We ran HSE06 on monoclinic iron(II) pyrophosphate (C2/m, No. 12) and found that its largest local spin magnetic moment μ_spin is 3.731 Bohr magnetons. We ran HSE06 on the (100) surface of VBiO3 (Pnma) (11.2 Å film) and found that its largest local spin magnetic moment μ_spin is 1.625 Bohr magnetons. We ran rMGGAC on a (001) surface slab of Cr2TeO6 (approximately 9 Å thick) and found that its largest local spin magnetic moment μ_spin is 2.878 Bohr magnetons. We ran r²SCAN+rVV10 on CdNiC2O6 (R-3) (+1% biaxial strain in the (0001) plane) and found that its largest local spin magnetic moment μ_spin is 1.715 Bohr magnetons, its energy relative to the unstrained structure is 1.531 meV per atom and its average in-plane stress (tensile positive) is 2.448 GPa.